Ba3MnO4 (R-3c)
functional: PET-OMat-S (machine-learned potential)
unit cell volume (hexagonal axes, Z = 6): 949.8 Å³
volume per atom: 19.79 Å³

zinc-blende SiGe (F-43m)
functional: DFT (PBE)
unit cell volume: 176.8 Å³
number of formula units Z: 4

SiSe2 (P42/nmc)
functional: DFT (r2SCAN)
conventional cell volume (6 atoms): 154.2 Å³
volume per atom: 25.70 Å³

wurtz-kesterite Li2ZnSnSe4
functional: DFT (PBE)
volume of the unit cell (16 atoms): 409.3 Å³

La2Au (P-3m1)
functional: hybrid DFT (HSE06)
cell volume V: 101.0 Å³
number of atoms in the cell: 3

RhCo6Pd (Amm2)
functional: PET-OMat-S (machine-learned potential)
unit-cell volume: 190.9 Å³
number of formula units Z: 2
volume per atom: 11.93 Å³

Zn3CdSeS2Te (Cm)
functional: DFT (PBEsol)
unit cell volume (16 atoms): 374.8 Å³
volume per atom: 23.42 Å³

KLuTiO4 (P2_1/m)
functional: hybrid DFT (HSE06)
conventional cell volume: 186.6 Å³
number of atoms in the cell: 14
volume per atom: 13.33 Å³

antifluorite Li2Te (Fm-3m)
functional: DFT (PBEsol)
conventional cell volume: 268.0 Å³
number of formula units Z: 4

TaMoAuPt (Pmmm)
functional: rev-vdW-DF2
conventional cell volume (Z = 1): 64.86 Å³

Sc6FeAl2 (P-62m)
functional: DFT (PBEsol)
volume of the conventional unit cell (9 atoms): 181.8 Å³

La4Y3S8 (C2/m)
functional: r2SCAN+rVV10
unit cell volume (30 atoms): 741.0 Å³
volume per atom: 24.70 Å³

GeTe (Pnma)
functional: rVV10
unit cell volume: 233.2 Å³
number of formula units Z: 4

MoCrSi2 (P2_1)
functional: DFT (PBEsol)
cell volume V (Z = 2): 104.4 Å³
volume per atom: 13.05 Å³

Be2PdO4 (Cmmm)
functional: DFT (LDA)
volume of the unit cell: 113.9 Å³
number of formula units Z: 2

KSeO4 (P-1)
functional: MACE-MPA-0+D3(BJ) (machine-learned potential)
volume of the conventional unit cell: 205.8 Å³
number of formula units Z: 2

Ti2Co3CuGa2 (P42/mcm)
functional: DFT (r2SCAN)
unit cell volume (Z = 2): 201.6 Å³

SiSeS (I212121)
functional: DFT (r2SCAN)
conventional cell volume: 293.3 Å³
number of formula units Z: 4
volume per atom: 24.44 Å³

HfPd2 (Fmmm)
functional: HISS
volume of the unit cell: 202.2 Å³
number of formula units Z: 4
volume per atom: 16.85 Å³

Mg4Ni3Si4 (Pm)
functional: DFT (r2SCAN)
unit cell volume (11 atoms): 168.2 Å³

S (sulfur) (P3_221)
functional: PET-OMat-S+D3(BJ) (machine-learned potential)
remark: doubtful: it relaxed to a cell whose proportions differ from the given one's by over 8%
cell volume V (9 atoms): 209.7 Å³
volume per atom: 23.30 Å³

petedunnite (CaZnSi2O6) (C2/c)
functional: DFT (r2SCAN)
volume of the conventional unit cell (40 atoms): 444.0 Å³
volume per atom: 11.10 Å³

YRh (P2_1/m)
functional: HSE12+SOC
volume of the conventional unit cell (Z = 2): 83.24 Å³
volume per atom: 20.81 Å³

alpha-PbO2-type germanium dioxide
functional: SCAN
unit cell volume (12 atoms): 110.0 Å³
volume per atom: 9.170 Å³